Calculated properties

| crystal | space group | case | theory | result |
|---|---|---|---|---|
| OsIn3 | P42/mnm | - | rSCAN | median photon energy of the optical transitions 3.106 eV |
| Sn2O3H2 | R-3 | - | rev-vdW-DF2 | median photon energy of the optical transitions 6.345 eV |
| cubic antiperovskite Ca3GeO | Pm-3m | at 3 GPa | r2SCAN-L | median photon energy of the optical transitions 2.197 eV |
| delafossite CuGaO2 | R-3m | - | GGA-PBEsol | median photon energy of the optical transitions 5.115 eV |
| rock-salt MgTe | - | - | mBEEF | median photon energy of the optical transitions 4.927 eV |
| chalcopyrite CuAlS2 | - | +1% biaxial strain in the (110) plane | GGA-PBEsol | median photon energy of the optical transitions 5.897 eV; total energy per atom referenced to zero strain 1.690 meV atom⁻¹; mean biaxial stress (tension positive) 1.570 GPa |
| 4H-SnS2 | P63mc | at 4 GPa | r2SCAN+D3(BJ) | median photon energy of the optical transitions 5.764 eV |
| 8H-SiC | P63mc | +5.4% shear strain between [11-20] and [1-100] | r²SCAN | median photon energy of the optical transitions 7.971 eV; total energy per atom referenced to zero strain 19.41 meV atom⁻¹; shear stress τ 11.14 GPa |
| MgZnC | P42/mmc | - | GGA-PBEsol | median photon energy of the optical transitions 3.609 eV; relative energy E_rel (reference: F-43m ordering) 78.14 meV atom⁻¹ |
| TlAgSe | P4/nmm | - | HSE | median photon energy of the optical transitions 3.828 eV |
| CuGaOS | P21/c | - | r²SCAN | median photon energy of the optical transitions 5.409 eV |
| Sc6TeO12 | R-3 | at 4 GPa | TM | median photon energy of the optical transitions 8.266 eV |
| Mg2Ta2O7 | C2/m | -1% uniaxial strain along [100] | HSE06+BSE | median photon energy of the optical transitions 9.015 eV |
| LiMnO4 | Cmcm | - | GGA-PBEsol | median photon energy of the optical transitions 3.971 eV |
| ScAl3N4 | Amm2 | Amm2 order | M06-HF | median photon energy of the optical transitions 14.66 eV |
| ZnN6 | C2 | at 6 GPa | r²SCAN | median photon energy of the optical transitions 6.177 eV |
| Sr3GeO | Pnma | at 2 GPa | r²SCAN | median photon energy of the optical transitions 2.591 eV |
| Bi4O7 | P-1 | - | HSE | median photon energy of the optical transitions 6.894 eV |
| SrCrO4 | Pnma | - | HSE | median photon energy of the optical transitions 7.635 eV |
| ZnGeP2 | Pmm2 | - | EV93 | median photon energy of the optical transitions 4.411 eV |